First-principles data

With r2SCAN+rVV10, we obtain for Zr<sub>4</sub>GaSe<sub>8</sub> (R-3m, No. 166) a L* of 71, a CIELAB a* of -10, a b* value of 9 and a C*<sub>ab</sub> of 13.
With r²SCAN, we obtain for GaAg<sub>2</sub>SrGe (I4mm, No. 107) a V<sub>zz</sub> at the Ga nucleus of -0.70 ×10²¹ V/m², a Ga quadrupolar asymmetry parameter η<sub>Q</sub> of 0.00, a size of the Ga NMR quadrupolar coupling C<sub>Q</sub> of 2.91 MHz, a highest pure quadrupole resonance frequency of gallium of 1.45 MHz, a V<sub>zz</sub> at the Ge nucleus of 5.28 ×10²¹ V/m² and a Ge quadrupolar asymmetry parameter η<sub>Q</sub> of 0.00.
With HSE06, we obtain for ordered Hg<sub>0.4</sub>Zn<sub>0.6</sub>S (R3m, No. 160) a cell length a of 3.961 Å, a lattice parameter c of 49.13 Å, a ρ of 5.654 g/cm^3, a ⟨d<sub>NN</sub>⟩ of 2.389 Å, a shortest center-to-vertex distance in the S coordination polyhedron of 2.335 Å and a largest S–ligand distance in the first coordination shell of 2.526 Å.
Calculations on SmRb<sub>3</sub>P<sub>2</sub>S<sub>8</sub>(0 0 1) surface (P2<sub>1</sub>, No. 4) (Rb termination above S, from the bulk band edges) with r2SCAN+rVV10 (remark: 4f levels left out) yield a surface electron affinity (EA) of 2.29 eV.
With r²SCAN, we obtain for ZnHf<sub>4</sub>Ge (P4/mcc, No. 124) an average imaginary part of the interband relative permittivity (800–2500 nm) of 32.
With r2SCAN + spin-orbit coupling, we obtain for NiPd4Pt2 (Cmmm) a m<sub>orb</sub>(Ni) for M ∥ a of 0.064 μ_B and a Ni orbital moment for magnetization along the c axis of 0.074 μ_B.
With r2SCAN+rVV10, we obtain for ordered SnSe<sub>0.5</sub>S<sub>0.5</sub> (Pmn2<sub>1</sub>, No. 31) a modulus of elasticity in shear of 21.0 GPa, an elastic modulus of 51.6 GPa, a lateral contraction ratio ν of 0.23, a ρ of 5.59 g/cm^3, a bulk modulus −V(∂P/∂V) of 29.5 GPa and a universal elastic anisotropy (A<sub>U</sub>) of 1.6.
With r²SCAN, we obtain for Mg5Cu4Zn (P4/mmm) a L* of 94, a CIELAB a* of -1, a b* value of 1 and a C*<sub>ab</sub> of 2.